Computed values

LiCa3TaN4 (P-1) / DFT (PBE) / volume of the conventional unit cell (Z = 2) 279.5 Å³ / volume per atom 15.53 Å³
strontium aluminum bismuth oxide Sr2AlBiO6 (I4/m, no. 87) / DFT (PBEsol) / volume of the conventional unit cell 250.5 Å³ / number of atoms in the cell 20
Ru2SiGe3 (P3m1) / TPSS / volume of the conventional unit cell (6 atoms) 100.6 Å³
A15 Ti3Ir (Pm-3n, no. 223) / r2SCAN+D3(BJ)-ATM / volume of the conventional unit cell 123.5 Å³ / number of atoms in the cell 8
Ti3SiC3 (P63/mmc, no. 194) / DFT (r2SCAN) / volume of the conventional unit cell 155.4 Å³ / number of formula units Z 2 / volume per atom 11.10 Å³
strontium scandium carbide SrScC4 (C2/m, no. 12) / PET-OMat-S (machine-learned potential) / volume of the conventional unit cell 175.4 Å³ / number of atoms in the cell 12
indium aluminum antimonide In2AlSb3 (P3m1, no. 156) / PET-OMAD-S+D3(BJ) (machine-learned potential) / volume of the conventional unit cell (6 atoms) 189.2 Å³ / volume per atom 31.54 Å³
sodium tin arsenide NaSnAs (P63mc, no. 186) / DFT (r2SCAN) / volume of the conventional unit cell 163.7 Å³ / number of formula units Z 2
Ir2RhTe8 (P-1) / DFT (r2SCAN) / volume of the conventional unit cell 274.6 Å³ / number of atoms in the cell 11 / volume per atom 24.97 Å³
KBaAsO4 (Pnma, no. 62) / DFT (r2SCAN) / volume of the conventional unit cell (28 atoms) 472.6 Å³
α-niobium(IV) oxide (I41/a, no. 88) / hybrid DFT (HSE06) / volume of the conventional unit cell (96 atoms) 1116 Å³
cesium copper gold chloride Cs2CuAuCl6 (I4/mmm, no. 139) / hybrid DFT (HSE06) / volume of the conventional unit cell (20 atoms) 611.3 Å³
RaSrGa4O8 (Imm2) / DFT (r2SCAN) / volume of the conventional unit cell 417.8 Å³ / number of formula units Z 2
ScRhPt2 (P4/mmm) / PET-OMat-S (machine-learned potential) / volume of the conventional unit cell 62.89 Å³ / number of atoms in the cell 4
3R-NbSe2 (R3m) / DFT-LDA / volume of the conventional unit cell (hexagonal axes) 183.9 Å³ / number of atoms in the cell 9 / volume per atom 20.43 Å³
NaC9 (Cmmm) / r2SCAN+rVV10 / volume of the conventional unit cell 441.6 Å³ / number of atoms in the cell 40
Pd2(SeO3)(TeO3) (Pm, no. 6) / r2SCAN+rVV10 / volume of the conventional unit cell (10 atoms) 151.4 Å³
Al4AsPBi2 (Pm) / DFT-LDA / volume of the conventional unit cell 205.2 Å³ / number of formula units Z 1
CaPbS2 (R-3m) / DFT (r2SCAN) / volume of the conventional unit cell (hexagonal axes) 300.4 Å³ / number of atoms in the cell 12
Ag (Im-3m) / EAM (force field) / volume of the conventional unit cell 35.34 Å³ / number of atoms in the cell 2 / volume per atom 17.67 Å³
vanadium osmium hydride V2Os2H3 (Pbam, no. 55) / DFT (r2SCAN) / volume of the conventional unit cell (Z = 2) 119.4 Å³
intermetallic LaY4Ag (P4/mmm, no. 123) / DFT (r2SCAN) / volume of the conventional unit cell (Z = 1) 184.1 Å³
VPtAl (F-43m) / DFT (r2SCAN) / volume of the conventional unit cell 200.4 Å³ / number of atoms in the cell 12
O3-NaTiO2 (R-3m, no. 166) / CHGNet 0.3.0 (machine-learned potential) / volume of the conventional unit cell (hexagonal axes) 129.0 Å³ / number of atoms in the cell 12 / volume per atom 10.75 Å³
GdSnMoI7O24 (P1, no. 1) / r2SCAN+rVV10 / volume of the conventional unit cell 525.0 Å³ / number of atoms in the cell 34
intermetallic Mn2Sn (P63/mmc, no. 194) / DFT (r2SCAN) / volume of the conventional unit cell (Z = 2) 106.5 Å³
elemental selenium (Se) (Pm-3m, no. 221) / PBE+D3(BJ) / volume of the conventional unit cell 21.69 Å³ / number of atoms in the cell 1
intermetallic Pd9Pt2Au (P4/mmm, no. 123) / DFT (r2SCAN) / volume of the conventional unit cell 182.3 Å³ / number of formula units Z 1 / volume per atom 15.19 Å³
intermetallic LaMoAl4 (Pmma, no. 51) / DFT (r2SCAN) / volume of the conventional unit cell (Z = 2) 238.7 Å³ / volume per atom 19.89 Å³
Mg2In3As3 (P4mm) / DFT-LDA / volume of the conventional unit cell (8 atoms) 171.1 Å³
In5Ga3P4As4 (R3m, no. 160) / DFT (PBEsol) / volume of the conventional unit cell (hexagonal axes) 1188 Å³ / number of formula units Z 3
intermetallic CdLaSn (P63/mmc, no. 194) / r2SCAN+SOC / volume of the conventional unit cell (6 atoms) 168.1 Å³